DFT results

CaLa3Pt2 in Pmc21 by r²SCAN -> ε″ (interband, 0.5 eV) 86, ε″ (interband, 0.75 eV) 50, ε″ (interband, 1 eV) 29, ε″ (interband, 1.25 eV) 22, ε″ (interband, 1.5 eV) 21, ε″ (interband, 2 eV) 14
LaEuH<sub>5</sub> in I4<sub>1</sub>md, tetragonal by r²SCAN -> ε″ (interband, 0.5 eV) 8.8, ε″ (interband, 0.75 eV) 4.7, ε″ (interband, 1 eV) 4.1, ε″ (interband, 1.25 eV) 2.0, ε″ (interband, 1.5 eV) 1.2, ε″ (interband, 2 eV) 2.2
LaNb<sub>2</sub>Al<sub>4</sub> in I4/mmm, tetragonal by r²SCAN -> ε″ (interband, 3 eV) 15, ε″ (interband, 5 eV) 9.5
YSc<sub>2</sub>ZrO in P4/mmm, tetragonal by r²SCAN -> ε″ (interband, 3 eV) 11, ε″ (interband, 5 eV) 6.4
Ni<sub>2</sub>CuZn<sub>5</sub> in I4/mmm, tetragonal by r²SCAN -> ε″ (interband, 3 eV) 18, ε″ (interband, 5 eV) 8.5
ZrTeS in C2/m, monoclinic by r²SCAN+rVV10 -> ε″ (interband, 0.5 eV) 0.33, ε″ (interband, 0.75 eV) 2.1, ε″ (interband, 1 eV) 3.9, ε″ (interband, 1.25 eV) 8.7, ε″ (interband, 1.5 eV) 17, ε″ (interband, 2 eV) 15
AgNiTe<sub>4</sub> in P2/m, monoclinic by r²SCAN+rVV10 -> ε″ (interband, 0.5 eV) 94, ε″ (interband, 0.75 eV) 74, ε″ (interband, 1 eV) 45, ε″ (interband, 1.25 eV) 35, ε″ (interband, 1.5 eV) 35, ε″ (interband, 2 eV) 19
In15Bi in P-6m2 by r²SCAN -> ε″ (interband, 0.5 eV) 231, ε″ (interband, 0.75 eV) 100, ε″ (interband, 1 eV) 71, ε″ (interband, 1.25 eV) 52, ε″ (interband, 1.5 eV) 33, ε″ (interband, 2 eV) 14
Lu<sub>2</sub>Ni<sub>2</sub>In in P4/mbm, tetragonal by r²SCAN -> ε″ (interband, 0.5 eV) 73, ε″ (interband, 0.75 eV) 59, ε″ (interband, 1 eV) 36, ε″ (interband, 1.25 eV) 35, ε″ (interband, 1.5 eV) 25, ε″ (interband, 2 eV) 17
ZrPdZn in Immm by r²SCAN -> ε″ (interband, 0.5 eV) 59, ε″ (interband, 0.75 eV) 33, ε″ (interband, 1 eV) 28, ε″ (interband, 1.25 eV) 29, ε″ (interband, 1.5 eV) 37, ε″ (interband, 2 eV) 26
Sr<sub>2</sub>Pt<sub>3</sub>CuGa<sub>4</sub> in P-4m2, tetragonal by r²SCAN -> ε″ (interband, 3 eV) 6.2, ε″ (interband, 5 eV) 5.0
La<sub>2</sub>PtSn<sub>3</sub> in Pmm2, orthorhombic by r²SCAN -> ε″ (interband, 0.5 eV) 44, ε″ (interband, 0.75 eV) 36, ε″ (interband, 1 eV) 30, ε″ (interband, 1.25 eV) 31, ε″ (interband, 1.5 eV) 24, ε″ (interband, 2 eV) 19